| Compound | Space group | Functional | Conventional cell volume (96 atoms) [Å³] |
|---|---|---|---|
| Cd3S2Te | Fdd2 | PET-MAD-S 1.6 (machine-learned potential) | 2717 |